Task: estimate the r2SCAN meta-GGA result for an oxygen vacancy in a-Al–O (40 at.% Al and 60 at.% O) (arithmetic mean over sites, Fermi level at E_V, with respect to molecular O2) (remark: the same calculation in HSE06 failed its lab check; a learned potential made the glass).
Answer: defect formation energy (q = +2) 0.11 eV, defect formation energy (q = +1) 3.62 eV, defect formation energy (q = 0) 6.22 eV, defect formation energy (q = -1) 11.00 eV and defect formation energy (q = -2) 15.27 eV

Q: What does HSE06 hybrid DFT give for hydrogen at an interstitial site in a-Nb–O (28.6 at.% Nb and 71.4 at.% O) (arithmetic mean over sites, Fermi level at E_V, with respect to molecular H2) (remark: this method failed its lab check; a learned potential made the glass)?
A: The defect formation energy (q = +1) is -3.95 eV.

Q: What does r2SCAN meta-GGA give for a cobalt dopant on a silicon site in a-Si–N–O (36.4 at.% Si, 18.2 at.% N and 45.5 at.% O) (averaged over sites, Fermi level at the valence band maximum, referenced to fcc Co and bulk elemental Si) (remark: the same calculation in HSE06 failed its lab check in oxides; a learned potential made the glass)?
A: The defect formation energy (q = +1) is 6.41 eV, the defect formation energy (q = 0) is 6.12 eV, the defect formation energy (q = -1) is 6.90 eV and the defect formation energy (q = -2) is 9.79 eV.

Q: What does HSE06 hybrid DFT give for a chlorine dopant on a nitrogen site in a-Al–N (50 at.% Al and 50 at.% N) (mean of the individual site values, E_F at the valence band top, Δμ = 0 relative to the Cl2 and N2 molecules) (remark: this method failed its lab check in oxides; a learned potential made the glass; the carrier often lies away from the defect)?
A: The defect formation energy (q = +1) is 1.05 eV and the defect formation energy (q = 0) is 3.27 eV.

Task: estimate the r2SCAN meta-GGA result for boron at an interstitial site in a-Hf–Si–N–O (18.2 at.% Hf, 18.2 at.% Si, 18.2 at.% N and 45.5 at.% O) (site-averaged, E_F at the VBM, referenced to α-rhombohedral B) (remark: the same calculation in HSE06 failed its lab check in oxides; a learned potential made the glass).
Answer: defect formation energy (q = +3) -3.60 eV, defect formation energy (q = +2) -1.44 eV and defect formation energy (q = +1) -0.13 eV

Task: estimate the r2SCAN meta-GGA result for interstitial N in amorphous TiO2 (mean over sites, Fermi level at the valence band's top, against N2 molecules) (remark: the same calculation in HSE06 failed its lab check; a learned potential made the glass).
Answer: defect formation energy (q = +1) 1.76 eV, defect formation energy (q = 0) 3.30 eV, defect formation energy (q = -1) 5.37 eV, defect formation energy (q = -2) 8.27 eV and defect formation energy (q = -3) 10.00 eV

Q: What does r2SCAN meta-GGA give for an iridium dopant on a zirconium site in a-Zr–O (33.3 at.% Zr and 66.7 at.% O) (site average, E_F − E_V = 0, elemental references: fcc Ir, omega-phase Zr) (remark: the same calculation in HSE06 failed its lab check; a learned potential made the glass)?
A: The defect formation energy (q = +1) is 8.73 eV, the defect formation energy (q = 0) is 9.98 eV, the defect formation energy (q = -1) is 11.77 eV, the defect formation energy (q = -2) is 14.51 eV and the defect formation energy (q = -3) is 17.19 eV.

Task: estimate the RPA+ on HSE06's orbitals result for a neutral O vacancy (on the site with bonds of Ga 1.89, Ga 1.89, Zn 2.00, Zn 2.34 Å) in InGaZnO4 (ordered crystalline, charge 0) (remark: this method missed its lab check).
Answer: formation energy referenced to half an isolated O2 molecule 4.91 eV

Task: estimate the r2SCAN meta-GGA result for a cerium dopant on a hafnium site in a-Hf–Si–O (16.7 at.% Hf, 16.7 at.% Si and 66.7 at.% O) (Δμ_Ce = 0 (fcc), Δμ_Hf = 0 (hcp), E_F − E_VBM = 0, site average) (remark: the same calculation in HSE06 failed its lab check; a learned potential made the glass; a lower structure may be missing).
Answer: defect formation energy (q = -1) 3.39 eV

Q: What does r2SCAN meta-GGA give for S on O's site in amorphous GeO2 (mean over sites, Fermi level at the valence band's top, against orthorhombic S8 and O2 molecules) (remark: the same calculation in HSE06 failed its lab check; a learned potential made the glass)?
A: The defect formation energy (q = +2) is 1.01 eV, the defect formation energy (q = +1) is 2.18 eV, the defect formation energy (q = 0) is 2.59 eV and the defect formation energy (q = -1) is 7.37 eV.

Task: estimate the HSE06 hybrid DFT result for a chlorine dopant on an oxygen site in a-W–O (25 at.% W and 75 at.% O) (mean of the individual site values, E_F at the valence band top, Δμ = 0 relative to the Cl2 and O2 molecules) (remark: this method failed its lab check; a learned potential made the glass; the carrier often lies away from the defect).
Answer: defect formation energy (q = -1) 5.80 eV